According to PET-MAD-S 1.6 (machine-learned potential), SiTaC<sub>2</sub> (R-3m, no. 166) has a lowest q = 0 optical phonon frequency ν<sub>opt</sub> (minus sign if imaginary) of 142.3 cm⁻¹.